A neutral missing Hf atom in Hf4Zr2CN5 (C2/m) (36-atom cell, chemical potentials of the pure elements) was studied in SevenNet-0 (machine-learned potential), where its energy of formation equals 3.05 eV.
Within r2SCAN, BaTiTeO6 (P-31c) is found to have an average phonon frequency of the Ba atoms of 90 cm^-1, an average phonon frequency of the Ti atoms of 315 cm^-1, an average phonon frequency of the Te atoms of 246 cm^-1 and an average phonon frequency of the O atoms of 448 cm^-1.
Zr(SeO3)2 (Pa-3) was studied in r2SCAN+rVV10, where its magnetic moment equals 0.00 μB per atom.
Ca2MnAl2Si3O12(OH) (P21/m) was studied in r2SCAN+U, where its C11 equals 225 GPa, its C12 equals 93.7 GPa, its C13 equals 64.2 GPa, its C22 equals 256 GPa, its C23 equals 69.0 GPa and its C33 equals 224 GPa.
Within r2SCAN with HSE06 band edges, Ga vacancy in MgGa2SiAs4 (I-42m) (in the growth that favours it most) (remark: further charges may be stable) is found to have a defect formation energy with EF halfway between the VBM and CBM of 2.41 eV.
Ti3Ga (Pmmn) was studied in r2SCAN, where its C11 equals 237 GPa, its C12 equals 60.5 GPa, its C13 equals 71.2 GPa, its C22 equals 241 GPa, its C23 equals 67.3 GPa and its C33 equals 213 GPa.
Within r2SCAN+rVV10, Cd3PI2Br (Pm) is found to have a Cd–P nearest-neighbor distance of 2.46 Å, a Cd–Br nearest-neighbor distance of 2.79 Å and a Cd–I nearest-neighbor distance of 2.80 Å.
Within r2SCAN+rVV10, Mn2TaSe6 (C2/m) is found to have a Mn spin moment magnitude (with SOC) of 3.46 μB, a Ta spin moment magnitude (with SOC) of 0.17 μB and a total spin mag. moment incl. SO coupling of 6.79 μB per formula unit.
Within LDA, Cd4HgSTe4 (R3m) (remark: doubtful: it includes the strain energy of another functional's geometry) is found to have a formation enthalpy of -0.33 eV/atom.
MgRh2NiC (P4/mmm) was studied in HSE06, where its calculated bandgap energy equals 0.00 eV.
Within HSE06, V2Rh3 (Immm) (at 12 GPa) is found to have a lowest q = 0 optical phonon frequency ν_opt (minus sign if imaginary) of 108.0 cm^-1.
SrHfPt (P4/nmm) was studied in HSE06, where its lowest q = 0 optical phonon frequency ν_opt (minus sign if imaginary) equals 64.29 cm^-1.
AuPuBr6 (C2/m) was studied in HSE06, where its calculated bandgap energy equals 1.03 eV.
TiPd6Ge (Fm-3m) was studied in r2SCAN, where its atomic volume equals 14.8 Å³/atom.
Within r2SCAN+rVV10, Na2Tl2Cl7 (C2/m) is found to have a Tl–Cl nearest-neighbor distance of 2.55 Å and a Na–Cl nearest-neighbor distance of 2.82 Å.
Within r2SCAN, VCrNi8 (P4/m) (+2.4% (001) biaxial strain) is found to have an out-of-plane strain normal to (001) of -3.096 %.